Q: What does r²SCAN give for Al1 Co6 Sn5 in Cmmm?
A: The unit-cell volume (Z = 2) is 350.8 Å³.

Task: estimate the LDA result for Cs1 I3 Na2 in P-3m1.
Answer: unit-cell volume (6 atoms) 216.9 Å³

Task: estimate the PBEsol result for Co2 Ti3 W1 in P4/mmm.
Answer: unit-cell volume 81.94 Å³ and number of formula units Z 1

Task: estimate the r²SCAN result for Al1 Rh3 Sc2 in P4/mmm.
Answer: unit-cell volume 92.46 Å³, number of atoms in the cell 6 and volume per atom 15.41 Å³

Q: What does HSE06+D3 give for Cs1 Lu7 Se11 in Cmce?
A: The unit-cell volume is 4154 Å³, the number of atoms in the cell is 152 and the volume per atom is 27.33 Å³.

Task: estimate the PBEsol result for orthorhombic perovskite YScO3.
Answer: unit-cell volume (20 atoms) 241.9 Å³

Q: What does r²SCAN give for Co1 Ir4 P3 Y2 in P-4m2?
A: The unit-cell volume is 159.4 Å³ and the number of atoms in the cell is 10.

Task: estimate the PBE result for O3 Pb1 Sn1 in R3c.
Answer: unit-cell volume (hexagonal axes) 425.4 Å³ and number of formula units Z 6

Task: estimate the r²SCAN+rVV10 result for Bi2 Cl3 In1 Te3 in R3.
Answer: unit-cell volume (hexagonal axes, 27 atoms) 872.9 Å³

Q: What does SevenNet-0 (machine-learned potential) give for Fe1 Ni1 in R-3m?
A: The unit-cell volume (hexagonal axes) is 67.63 Å³ and the number of atoms in the cell is 6.

Q: What does r²SCAN give for La1 Pd2 Sb2 in P4/nmm?
A: The unit-cell volume (Z = 2) is 229.9 Å³.

Task: estimate the PET-MAD-S 1.6 (machine-learned potential) result for SiGeO4 in I41md.
Answer: unit-cell volume 205.3 Å³ and number of formula units Z 4

Task: estimate the SevenNet-l3i5 (machine-learned potential) result for Cu1 Hf1 Nb1 Ti1 in P4mm (remark: doubtful: it relaxed to a cell whose proportions differ from the given one's by over 8%).
Answer: unit-cell volume (4 atoms) 69.23 Å³ and volume per atom 17.31 Å³

Q: What does GAM give for Al4 N5 Sc1 in Immm?
A: The unit-cell volume is 182.5 Å³, the number of atoms in the cell is 20 and the volume per atom is 9.125 Å³.

Q: What does LDA+U give for O6 Pb1 Sr2 Ti1 in I4/m?
A: The unit-cell volume (20 atoms) is 259.4 Å³ and the volume per atom is 12.97 Å³.

Task: estimate the PET-MAD-S 1.6 (machine-learned potential) result for La4 O4 S3 Se1 in Cm.
Answer: unit-cell volume (24 atoms) 474.2 Å³

Task: estimate the r²SCAN+rVV10 result for Br2 I4 Rb2 Re1 in C2/m.
Answer: unit-cell volume 662.8 Å³ and number of formula units Z 2

Q: What does r²SCAN give for Al5 Co2 Ni2 Pt1 in I4mm?
A: The unit-cell volume is 488.8 Å³ and the number of atoms in the cell is 40.

Task: estimate the PBEsol result for O6 Sr2 Ti1 Zr1 in P4mm.
Answer: unit-cell volume 130.7 Å³, number of formula units Z 1 and volume per atom 13.07 Å³

Task: estimate the PBEsol result for C4 Si1 Sn3 in P-43m.
Answer: unit-cell volume 114.6 Å³ and number of formula units Z 1

Q: What does PBE give for Co1 Cu2 Sn1 in Cmcm?
A: The unit-cell volume is 220.8 Å³ and the number of atoms in the cell is 16.

Q: What does r²SCAN give for As4 Hf2 Ni2 Pd2 Zr1 in Pm?
A: The unit-cell volume is 186.8 Å³ and the number of atoms in the cell is 11.

Task: estimate the r²SCAN+rVV10 result for CaLa2As2 in P4/mbm.
Answer: unit-cell volume 275.8 Å³ and number of formula units Z 2

Task: estimate the rVV10 result for C5H6N2O4 in P-1.
Answer: unit-cell volume (Z = 2) 316.9 Å³